Simulation summary

| Formula | Space group | Functional | Remark | E_mix (ref. PbZnSe2 and PbZnTe2, both R3m) [meV/atom] |
|---|---|---|---|---|
| Pb3Zn3Te4Se2 | P1 | hybrid DFT (HSE06) | doubtful: it includes the strain energy of another functional's geometry | 3.883 |